At the r2SCAN meta-GGA level, Sc6Pd5Sn in Cmmm shows a formation enthalpy of -0.85 eV/atom. At the r2SCAN meta-GGA level, YAuSi in P-6m2 shows a ρλ product along the least favorable axis of 15.8 ×10⁻¹⁶ Ω m². At the r²SCAN with spin–orbit coupling level, negative charge carriers (e⁻) in Li5GaS4 in P21/m shows a Seebeck coefficient (1e+18 cm⁻³ doping, 900 K) of -599 uV/K, a Seebeck coefficient (1e+19 cm⁻³ doping, 900 K) of -402 uV/K, a Seebeck coefficient (1e+20 cm⁻³ doping, 900 K) of -219 uV/K and a Seebeck coefficient (1e+21 cm⁻³ doping, 900 K) of -92 uV/K. At the DFT (PBEsol) level, Li2InGaSe4 in I-4 (remark: without LO-TO splitting) shows a maximum zone-center phonon frequency (no LO-TO splitting) of 357 cm⁻¹.